First-principles data

With r2SCAN meta-GGA, we obtain for Ga3ZnY4 [Pmm2] a unit cell volume (8 atoms) of 191.1 Å³ and a volume per atom of 23.89 Å³. Calculations on InZn3AgO5 [P1] with MACE-MPA-0 (machine-learned potential) yield a unit cell volume of 280.4 Å³ and a number of atoms in the cell of 20. With r2SCAN+rVV10, we obtain for Cr2Se2IBr [Imm2] a unit cell volume of 604.8 Å³, a number of atoms in the cell of 24 and a volume per atom of 25.20 Å³. With HSE06 hybrid DFT, we obtain for Al8V7O27BF [P1] a unit cell volume of 497.2 Å³ and a number of atoms in the cell of 44. Calculations on ScGaInN3 [P2_1] with DFT-LDA yield a unit cell volume of 158.6 Å³ and a number of atoms in the cell of 12. With PET-OMat-S (machine-learned potential), we obtain for niobium diarsenide [C2/m] a unit cell volume of 223.1 Å³, a number of formula units Z of 4 and a volume per atom of 18.59 Å³. Calculations on Ni3MnPd [Imm2] with DFT (PBEsol) yield a unit cell volume of 117.3 Å³ and a number of formula units Z of 2. With r2SCAN meta-GGA, we obtain for Be2Mg3Se4Te [Imm2] a unit cell volume (20 atoms) of 468.0 Å³. With r2SCAN meta-GGA, we obtain for Sn3Ge3As8 [R3] a unit cell volume (hexagonal axes) of 1067 Å³ and a number of formula units Z of 3. Calculations on BaTe2O6 [Cmcm] with r2SCANh yield a unit cell volume of 526.0 Å³, a number of formula units Z of 4 and a volume per atom of 14.61 Å³. With r2SCAN meta-GGA, we obtain for Rb3Nb2AsSe11 [Cc] a unit cell volume of 2077 Å³ and a number of formula units Z of 4. Calculations on LiLuNiSn [F-43m] with PET-OMat-S (machine-learned potential) yield a unit cell volume (16 atoms) of 269.3 Å³. Calculations on AlMgBa [I4/mmm] with DFT (PBEsol) yield a unit cell volume of 369.3 Å³ and a number of atoms in the cell of 12. Calculations on Cd3SeTe2 [Cm] with PBE+D3 yield a unit cell volume (Z = 2) of 394.9 Å³. Calculations on Ru2FeNb [Fm-3m] with r2SCAN meta-GGA yield a unit cell volume (16 atoms) of 233.0 Å³. Calculations on RbBrF2 [R-3m] with HSE06 hybrid DFT yield a unit cell volume (hexagonal axes) of 335.6 Å³ and a number of atoms in the cell of 12. With LDA+U, we obtain for VInAgF6 [F-43m] a unit cell volume (Z = 4) of 576.7 Å³. Calculations on ordered Ba0.25Sr0.75ClBr [I4mm] with SevenNet-0 (machine-learned potential) yield a unit cell volume of 792.2 Å³, a number of atoms in the cell of 24 and a volume per atom of 33.01 Å³. With r2SCAN meta-GGA, we obtain for Co2Fe3Lu [P6/mmm] a unit cell volume of 84.54 Å³, a number of atoms in the cell of 6 and a volume per atom of 14.09 Å³. With r2SCAN meta-GGA, we obtain for silica [Cc] a unit cell volume of 361.3 Å³ and a number of formula units Z of 8. Calculations on lanthanum copper oxyselenide [P4/nmm] with DFT (PBE) yield a unit cell volume (Z = 2) of 147.0 Å³ and a volume per atom of 18.37 Å³. Calculations on InPd [Pm-3m] with DFT (PBE) yield a unit cell volume of 35.94 Å³ and a number of atoms in the cell of 2. With r2SCAN+U, we obtain for Fe2GeO5 [P-1] a unit cell volume of 193.4 Å³, a number of formula units Z of 2 and a volume per atom of 12.09 Å³. With DFT (PBEsol), we obtain for CsH2N [Cm] a unit cell volume (Z = 2) of 145.4 Å³ and a volume per atom of 18.17 Å³.